DFT results

Q: What does HSE06 + SOC give for p-type conduction in CdBeTe2 in Cm, no. 8?
A: The thermoelectric power (TEP) at 900 K with doping of 1e+18 per cubic centimetre is 576 μV/K, the thermoelectric power (TEP) at 900 K with doping of 1e+19 per cubic centimetre is 380 μV/K, the thermoelectric power (TEP) at 900 K with doping of 1e+20 per cubic centimetre is 207 μV/K and the thermoelectric power (TEP) at 900 K with doping of 1e+21 per cubic centimetre is 85 μV/K.

Q: What does r2SCAN+rVV10 give for the Li2SnSe3 (010) surface in Cc, no. 9 (remark: a learned potential puts a cut that couldn't be used 0.06 J/m² lower)?
A: The E_vac − E_CBM (semilocal DFT) is 3.98 eV and the depth of the valence band maximum below the vacuum level in semilocal DFT is 5.77 eV.